Fe4Co6Pd5Pt [P-1]; GGA-PBEsol; volume of the unit cell: 199.3 Å³; number of formula units Z: 1
Ba6Bi3O2 [I4/mmm]; LDA; volume of the unit cell (22 atoms): 756.0 Å³; volume per atom: 34.36 Å³
CoRuRh4 [Pmmm]; r²SCAN; volume of the unit cell: 79.98 Å³; number of atoms in the cell: 6
Li2Nb5C3 [R-3m]; r²SCAN+rVV10; volume of the unit cell (hexagonal axes, 30 atoms): 450.3 Å³
ordered CuGa0.4Al0.6O2 [C2/m]; r²SCAN; volume of the unit cell: 412.0 Å³; number of atoms in the cell: 40
Mo4IrRhCu2 [P4/mmm]; HSEsol; volume of the unit cell (Z = 1): 109.4 Å³
Mn7FeCo16Si8 [Fm-3m]; r²SCAN; volume of the unit cell (128 atoms): 1394 Å³
Ti3Pt2C2 [P-3m1]; r²SCAN; volume of the unit cell: 88.48 Å³; number of atoms in the cell: 7
γ-TeO2 [P212121]; rVV10 (remark: doubtful: it relaxed to a cell whose proportions differ from the given one's by over 8%); volume of the unit cell (12 atoms): 186.8 Å³
Sr6Ge [Cmmm]; r²SCAN; volume of the unit cell: 721.7 Å³; number of atoms in the cell: 14
Ga3AlAs4 [Cm]; LDA; volume of the unit cell: 354.1 Å³; number of formula units Z: 2; volume per atom: 22.13 Å³
Cs4Na2Tl2Pb7 [P1]; r²SCAN; volume of the unit cell (15 atoms): 681.3 Å³